Computed values

Formula  Symmetry  System  Theory  Remark  Result
InGaZnO4  P2/m  W substitutional on In paired with a Zn-on-Ga antisite (W(In)–Zn(Ga)), chemically ordered alloy  DFT-HSE06  -  Eb (> 0 is attractive) for W(In)²⁺ + Zn(Ga)¹⁻ → (W(In)–Zn(Ga))¹⁺ 0.63 eV; Eb (> 0 is attractive) for W(In)¹⁺ + Zn(Ga)¹⁻ → (W(In)–Zn(Ga))⁰ 0.32 eV
CaPb2SnBr8  P2/m  -  r2SCAN+rVV10  -  mean atomic volume 34.7 Å³ per atom
ScInSnAl  Pmmm  -  TM  -  near-Fermi-level density of states (DOS, window half-width ≈ 0.2 eV) 0.448 states/eV per atom
BaMg3La2  P4/mmm  (110) surface, 11.3 Å film  BEEF-vdW  -  calculated E_gap 0.00 eV
Sr2Ga2O5  Pbca  -  DFT-HSE06  -  calculated min. direct gap 4.82 eV
BN  F-43m  Be substitutional on B paired with a C substitutional on N (Be(B)–C(N))  PBE0  -  acceptor ionization energy (0/1-) 1.81 eV; (1-/2-) defect level above the top of the valence band 3.65 eV
Ti6O  P-31m  -  r2SCAN+rVV10  -  elongation ratio of the Wulff shape 1.04; Wulff shape flatness 1; percentage of total facet area from the dominant form in the equilibrium morphology 32 %; average surface energy γ_avg of the Wulff particle 2.362 J m⁻²; ΔEf (5 nm particle) -0.613 eV per atom; equilibrium crystal shape (ECS) sphericity Ψ 0.95
LaAcAg2Ge2  P-3m1  -  DFT-HSE06  -  calculated band gap including spin-orbit coupling 0.00 eV
Au6InAl3  P21/m  -  DFT-r2SCAN  -  mean Bader atomic volume of gold 24.4 Å^3; mean Bader atomic volume of indium 18.1 Å^3; mean Bader atomic volume of aluminum 6.8 Å^3
Li2W2O7  P-1  Li self-interstitial (Li(i)), under the most favorable growth conditions for the defect  r2SCAN with HSE06 band edges  -  formation energy ΔEf with the Fermi level at the center of the bandgap -0.42 eV
Nb2W5Mo5  C2/m  -  DFT-r2SCAN  metallic, and in good metals electrons carry most of the heat  bulk modulus divided by modulus of rigidity 2.15; longitudinal speed of sound 5.73 km/s; shear-wave speed cs 3.07 km/s; average sound velocity 3.43 km/s; Debye temperature θD 405 K; κph,min 1.0 W m-1 K-1
NiAs-type ScTe  -  -  DFT-r2SCAN  -  room-temperature resistivity 44.0 micro-ohm cm